ZrTiGe2N5 (R3m) by r2SCAN => magnetic moment 0.00 μB per formula unit
Co4HfMg (F-43m, #216) by r2SCAN => magnetic moment 5.38 μB per formula unit